Computed values

Formula & Space group & Functional & r2SCAN-calculated ε$_{inf}$ \\
\hline
SrZn(SeO$_{3}$)$_{2}$ & P2$_{1}$/c & DFT (r2SCAN) & 3.05 \\